{"compound": "vacancy-ordered double perovskite Cs2TeI6", "method": "r²SCAN50", "cell volume (36 atoms) [Å³]": 1623}
{"compound": "LiCoUS3", "space_group": "P21/m", "method": "r²SCAN", "volume of the conventional unit cell [Å³]": 226.6, "number of atoms in the cell": 12}
{"compound": "TaNbO5", "space_group": "Pm", "method": "PET-OMat-S (machine-learned potential)", "conventional cell volume [Å³]": 100.0, "number of atoms in the cell": 7, "volume per atom [Å³]": 14.29}
{"compound": "Ti13Sn3", "space_group": "Pm", "method": "r²SCAN", "conventional cell volume [Å³]": 286.7, "number of atoms in the cell": 16, "volume per atom [Å³]": 17.92}
{"compound": "KRbAuBr3I", "space_group": "Pm", "method": "GGA-PBEsol", "cell volume V [Å³]": 255.6, "number of atoms in the cell": 7}
{"compound": "Ti6RuGa2", "space_group": "P-62m", "method": "r²SCAN", "cell volume V (Z = 1) [Å³]": 146.6}
{"compound": "LaRhAu2", "space_group": "I4/mmm", "method": "PET-OMat-S (machine-learned potential)", "volume of the conventional unit cell [Å³]": 161.2, "number of formula units Z": 2}
{"compound": "AuRhSe2", "space_group": "P6_3/mmc", "method": "r²SCAN", "conventional cell volume (Z = 2) [Å³]": 176.0}